Simulation summary

At the r²SCAN+rVV10 level, 1L WSi$_{2}$N$_{4}$ contacted by RhTe$_{2}$ shows a unrelaxed work of separation of 0.286 J/m², a spacing of 3.523 Å, a work function of the contact of 5.190 eV and a change of vacuum level on adding the sheet of -0.298 eV.
According to r²SCAN+rVV10, 1L α-In$_{2}$Se$_{3}$ (octahedral In down) contacted by VTe$_{2}$ has a unrelaxed work of separation of 0.267 J/m², a spacing of 3.561 Å, a work function of the contact of 4.828 eV and a change of vacuum level on adding the sheet of -0.876 eV.
At the r²SCAN+rVV10 level, 1L SnS$_{2}$ contacted by HfSiS shows a unrelaxed work of separation of 0.269 J/m², a spacing of 3.21 Å, a work function of the contact of 4.82 eV and a change of vacuum level on adding the sheet of 0.387 eV.
At the r²SCAN+rVV10 level, monolayer SnS2 on HfTe2 shows a unrelaxed work of separation of 0.220 J/m², a spacing of 3.537 Å, a work function of the contact of 4.892 eV and a change of vacuum level on adding the sheet of 0.315 eV.
According to r²SCAN+rVV10, 1L h-BN contacted by As(01-12) has a unrelaxed work of separation of 0.294 J/m², a spacing of 3.451 Å, a work function of the contact of 4.474 eV and a change of vacuum level on adding the sheet of -0.221 eV.
At the r²SCAN+rVV10 level, 1L ZrNCl contacted by NbS$_{2}$ shows a unrelaxed work of separation of 0.242 J/m², a spacing of 3.285 Å, a work function of the contact of 6.284 eV and a change of vacuum level on adding the sheet of -0.134 eV.
According to r²SCAN+rVV10, monolayer SnS2 on TaC(100) (remark: the sheet didn't stay whole) has a unrelaxed work of separation of 1.53 J/m², a spacing of 2.60 Å, a work function of the contact of 3.70 eV and a change of vacuum level on adding the sheet of 1.27 eV.
According to r²SCAN+rVV10, 1L PtSe$_{2}$ contacted by 1T-TaSe$_{2}$ has a unrelaxed work of separation of 0.279 J/m², a spacing of 3.353 Å and a work function of the contact of 4.848 eV.
At the r²SCAN+rVV10 level, monolayer HfSe2 on Pt3Sn(111) shows a unrelaxed work of separation of 0.839 J/m², a spacing of 2.61 Å, a work function of the contact of 5.25 eV and a change of vacuum level on adding the sheet of -0.354 eV.
According to r²SCAN+rVV10, 1L PbI$_{2}$ contacted by graphite has a unrelaxed work of separation of 0.219 J/m², a work function of the contact of 4.276 eV and a change of vacuum level on adding the sheet of 0.096 eV.
At the r²SCAN+rVV10 level, monolayer SnS on Co(0001) (remark: the sheet didn't stay whole) shows a unrelaxed work of separation of 2.609 J/m², a spacing of 2.252 Å, a work function of the contact of 5.065 eV and a change of vacuum level on adding the sheet of -0.813 eV.
At the r²SCAN+rVV10 level, monolayer antimonene on IrO2(110) (remark: the sheet didn't stay whole) shows a unrelaxed work of separation of 2.449 J/m², a spacing of 1.489 Å, a work function of the contact of 5.982 eV and a change of vacuum level on adding the sheet of -1.749 eV.
At the r²SCAN+rVV10 level, 1L ZrS$_{2}$ contacted by TiTe$_{2}$ shows a unrelaxed work of separation of 0.267 J/m², a spacing of 3.374 Å, a work function of the contact of 5.018 eV and a change of vacuum level on adding the sheet of 0.325 eV.
At the r²SCAN+rVV10 level, monolayer GeSe on 1T-TaS2 shows a unrelaxed work of separation of 0.361 J/m², a spacing of 3.14 Å and a work function of the contact of 5.19 eV.
According to r²SCAN+rVV10, 1L GaSe contacted by Pb(111) has a unrelaxed work of separation of 0.306 J/m², a spacing of 3.49 Å, a work function of the contact of 3.82 eV and a change of vacuum level on adding the sheet of 0.106 eV.
At the r²SCAN+rVV10 level, 1L HfSe$_{2}$ contacted by NiSi$_{2}$(110) shows a unrelaxed work of separation of 0.362 J/m², a spacing of 3.208 Å, a work function of the contact of 4.873 eV and a change of vacuum level on adding the sheet of 0.167 eV.